Ag$_{3}$PO$_{4}$ (#161) by r2SCAN meta-GGA → bulk over shear modulus 6.64, longitudinal sound speed 3.93 km/s, transverse sound speed 1.39 km/s, mean sound speed 1.58 km/s, Debye temperature 197 K, minimum lattice thermal conductivity 0.65 W/(m K)
Al$_{15}$Er$_{4}$Gd (#166) by r2SCAN meta-GGA (remark: metallic, and in good metals electrons carry most of the heat) → bulk over shear modulus 1.26, longitudinal sound speed 5.58 km/s, transverse sound speed 3.47 km/s, mean sound speed 3.82 km/s, Debye temperature 427 K, minimum lattice thermal conductivity 0.98 W/(m K)
Y$_{4}$Te$_{3}$S (#166) by r²SCAN+rVV10 (remark: metallic, and in good metals electrons carry most of the heat) → bulk over shear modulus 2.13, longitudinal sound speed 4.47 km/s, transverse sound speed 2.40 km/s, mean sound speed 2.68 km/s, Debye temperature 266 K, minimum lattice thermal conductivity 0.57 W/(m K)
Hg4CdTe5 (P3m1) by r²SCAN+rVV10 → bulk over shear modulus 3.35, longitudinal sound speed 2.83 km/s, transverse sound speed 1.31 km/s, mean sound speed 1.48 km/s, Debye temperature 135 K, minimum lattice thermal conductivity 0.28 W/(m K)
BaNb3S6 (P63/mcm) by r2SCAN meta-GGA (remark: metallic, and in good metals electrons carry most of the heat) → bulk over shear modulus 1.83, longitudinal sound speed 5.09 km/s, transverse sound speed 2.87 km/s, mean sound speed 3.19 km/s, Debye temperature 331 K, minimum lattice thermal conductivity 0.73 W/(m K)
YPdPt2Ga2 (P-3m1) by r2SCAN meta-GGA (remark: metallic, and in good metals electrons carry most of the heat) → bulk over shear modulus 2.74, longitudinal sound speed 4.18 km/s, transverse sound speed 2.07 km/s, mean sound speed 2.33 km/s, Debye temperature 267 K, minimum lattice thermal conductivity 0.69 W/(m K)
T′-Sm2CuO4 (I4/mmm) by r2SCAN meta-GGA → bulk over shear modulus 2.23, longitudinal sound speed 5.68 km/s, transverse sound speed 3.01 km/s, mean sound speed 3.36 km/s, Debye temperature 425 K, minimum lattice thermal conductivity 1.2 W/(m K)